Simulation summary

- Na₂PdSe₂ [Cmc2₁]: DFT (PBEsol) unit cell volume 443.8 Å³, number of atoms in the cell 20
- Co₂NiCu [I4/mmm]: SevenNet-l3i5 (machine-learned potential) cell volume (8 atoms) 88.82 Å³, volume per atom 11.10 Å³
- B3 beryllium telluride: r2SCAN+D4 cell volume V (Z = 4) 179.4 Å³
- C15 SrPd₂: SevenNet-l3i5 (machine-learned potential) conventional cell volume (24 atoms) 501.9 Å³
- cadmium aluminum selenide [I4̄2m]: hybrid DFT (HSE06) cell volume V 362.9 Å³, number of atoms in the cell 14, volume per atom 25.92 Å³
- Sr₂Bi₂O₅ [P2₁/m]: r2SCANh unit cell volume (Z = 2) 339.5 Å³
- Ce₃In [Pm3̄m]: r2SCAN+rVV10 unit cell volume (Z = 1) 113.6 Å³
- MoVSn2S8 [C2/m]: MACE-MPA-0 (machine-learned potential) cell volume 524.5 Å³, number of formula units Z 2, volume per atom 21.86 Å³
- KNbMoO6 [Cc]: DFT (r2SCAN) volume of the unit cell 581.4 Å³, number of formula units Z 4
- 3R-molybdenum diselenide [R3m]: PBE+D3(BJ) unit cell volume (hexagonal axes, Z = 3) 177.3 Å³
- Zr₂Co [I4/mcm]: PET-OMat-S (machine-learned potential) volume of the conventional unit cell 222.1 Å³, number of atoms in the cell 12
- AgCrTeF₂ [P4/mmm]: DFT (r2SCAN) unit-cell volume (Z = 1) 90.05 Å³
- SrPtSi₃ [Fmm2]: DFT (PBEsol) unit cell volume (Z = 4) 363.2 Å³
- Sc₄Ta₂C₅ [P3̄m1]: DFT (r2SCAN) conventional cell volume (22 atoms) 289.7 Å³, volume per atom 13.17 Å³
- NbPd₆Sn [P4/mmm]: optB88-vdW unit cell volume 128.4 Å³, number of formula units Z 1, volume per atom 16.05 Å³
- NaLuSe₂ [R3̄m]: PET-OMAD-S (machine-learned potential) unit-cell volume (hexagonal axes) 291.2 Å³, number of atoms in the cell 12